BaCd3F8 (space group Pm-3m) / PET-OMAD-S (machine-learned potential) (remark: doubtful: the cell and its end members may not have kept one structure) / E_mix (ref. CdF2 and BaF2, both Fm-3m) 55.91 meV atom⁻¹